Compound & Symmetry & Theory & Remark & Pugh's ratio B/G & vl [km s⁻¹] & S-wave velocity VS [km s⁻¹] & Debye-averaged speed of sound [km s⁻¹] & Debye temperature [K] & Glass limit of κ_lat [W m⁻¹ K⁻¹] \\
\hline
In4IrLa & No. 63 & r²SCAN & metallic, and in good metals electrons carry most of the heat & 2.35 & 3.69 & 1.92 & 2.15 & 222 & 0.51 \\
Ag5Ba6Ge & No. 71 & r²SCAN & metallic, and in good metals electrons carry most of the heat & 2.07 & 2.72 & 1.48 & 1.65 & 152 & 0.30 \\
Mg17YLa & No. 160 & r²SCAN & metallic, and in good metals electrons carry most of the heat & 1.29 & 5.98 & 3.69 & 4.07 & 418 & 0.89 \\
SrMo2O11Se2 & No. 2 & r2SCAN+rVV10 & - & 1.59 & 4.19 & 2.45 & 2.72 & 332 & 0.85 \\
PdBa2TeO6 & No. 12 & r²SCAN & - & 3.18 & 4.68 & 2.20 & 2.48 & 299 & 0.83 \\
Bi2LuO4I & No. 123 & r²SCAN & - & 1.75 & 3.85 & 2.19 & 2.43 & 276 & 0.66 \\
BaCa5As4 & C2/m & r2SCAN+rVV10 & - & 1.86 & 4.01 & 2.24 & 2.49 & 237 & 0.48 \\
MoY3B7 & No. 63 & r²SCAN & metallic, and in good metals electrons carry most of the heat & 1.14 & 8.22 & 5.23 & 5.75 & 748 & 2.0 \\
La3In2Al & P-3m1 & r²SCAN & metallic, and in good metals electrons carry most of the heat & 2.08 & 3.70 & 2.00 & 2.23 & 214 & 0.44 \\
Sn2Pd6Sr3 & No. 229 & r²SCAN & metallic, and in good metals electrons carry most of the heat & 2.15 & 3.72 & 1.99 & 2.22 & 234 & 0.54 \\
Ca3Sr2Si7 & No. 189 & r²SCAN & metallic, and in good metals electrons carry most of the heat & 1.47 & 6.23 & 3.73 & 4.12 & 429 & 0.93 \\
Cu2OF2 & No. 70 & r²SCAN & - & 2.63 & 3.76 & 1.89 & 2.12 & 258 & 0.70 \\
SrCuAs & P63/mmc & r²SCAN & - & 1.38 & 4.74 & 2.88 & 3.18 & 337 & 0.74 \\
VZr5Sb2 & No. 140 & r²SCAN & metallic, and in good metals electrons carry most of the heat & 2.01 & 4.94 & 2.70 & 3.01 & 321 & 0.74 \\
Cs4Th2P6S18 & No. 2 & r2SCAN+rVV10 & - & 1.81 & 3.09 & 1.74 & 1.94 & 192 & 0.41 \\
Ir3NbTa2 & No. 74 & r²SCAN & metallic, and in good metals electrons carry most of the heat & 2.71 & 4.81 & 2.39 & 2.68 & 317 & 0.84 \\
Pb3La5As & No. 193 & r²SCAN & metallic, and in good metals electrons carry most of the heat & 1.77 & 3.42 & 1.94 & 2.16 & 199 & 0.39 \\
alpha-Ir2CeSi2 & - & r²SCAN & metallic, and in good metals electrons carry most of the heat & 1.36 & 5.25 & 3.20 & 3.53 & 409 & 0.98 \\
Re5Pr12C15 & No. 189 & r²SCAN & metallic, and in good metals electrons carry most of the heat & 1.88 & 4.97 & 2.77 & 3.09 & 351 & 0.85 \\
Sn3Zn6Sr2 & No. 189 & r²SCAN & metallic, and in good metals electrons carry most of the heat & 1.83 & 3.81 & 2.14 & 2.39 & 250 & 0.56 \\
GaCoPr & No. 62 & r²SCAN & metallic, and in good metals electrons carry most of the heat & 1.58 & 4.13 & 2.42 & 2.68 & 295 & 0.68 \\
PtCoFeTa & No. 47 & r²SCAN & metallic, and in good metals electrons carry most of the heat & 1.83 & 5.24 & 2.94 & 3.27 & 410 & 1.1 \\
ZrGa5Y3O14 & No. 150 & r²SCAN & - & 4.26 & 5.90 & 2.50 & 2.82 & 364 & 1.1 \\
InPd8Sr3 & No. 160 & r²SCAN & metallic, and in good metals electrons carry most of the heat & 3.44 & 3.91 & 1.79 & 2.02 & 223 & 0.58 \\
C2S2Cl4 & No. 14 & r2SCAN+rVV10 & - & 1.96 & 2.97 & 1.64 & 1.82 & 195 & 0.45 \\
BiNb6Sb & No. 200 & r²SCAN & metallic, and in good metals electrons carry most of the heat & 2.19 & 5.35 & 2.85 & 3.18 & 357 & 0.87 \\
Fe3Sr3N5 & No. 2 & r²SCAN & - & 2.21 & 5.63 & 2.99 & 3.34 & 405 & 1.1 \\
SnVSb & No. 70 & r²SCAN & metallic, and in good metals electrons carry most of the heat & 0.98 & 4.64 & 3.05 & 3.34 & 364 & 0.80 \\
IrCo2Zr2 & No. 71 & r²SCAN & metallic, and in good metals electrons carry most of the heat & 3.95 & 4.84 & 2.10 & 2.38 & 282 & 0.80 \\
GaAg4 & No. 87 & r²SCAN & metallic, and in good metals electrons carry most of the heat & 5.26 & 3.55 & 1.38 & 1.57 & 182 & 0.53 \\
HfMgLa2O6 & No. 14 & r²SCAN & - & 1.88 & 5.95 & 3.32 & 3.70 & 467 & 1.3 \\
Cu2Ca3Ge3 & No. 63 & r²SCAN & metallic, and in good metals electrons carry most of the heat & 1.46 & 5.10 & 3.05 & 3.38 & 368 & 0.84 \\